1. L12 TiAl3 [Pm-3m]: PET-OMAD-S (machine-learned potential) (remark: doubtful: the cell and its end members may not have kept one structure) enthalpy of mixing ΔH_mix with respect to pure Fm-3m aluminum and Fm-3m titanium -386.8 meV/atom